DFT results

According to r2SCAN, SrZnIn4 [Cmcm] has an energy width ΔE of the hyperbolic window of 0.00 eV and an average interband contribution to Im(ε) in the 800–2500 nm range of 63.
According to r2SCAN, Ta2Nb5Mo4 [C2/m] has an energy width ΔE of the hyperbolic window of 0.00 eV and an average interband contribution to Im(ε) in the 800–2500 nm range of 36.
According to r2SCAN, NbRh5Zn2 [No. 139] has an energy width ΔE of the hyperbolic window of 0.00 eV and an average interband contribution to Im(ε) in the 800–2500 nm range of 55.
According to r2SCAN, Sc2AuAl [No. 38] has an energy width ΔE of the hyperbolic window of 0.00 eV and an average interband contribution to Im(ε) in the 800–2500 nm range of 37.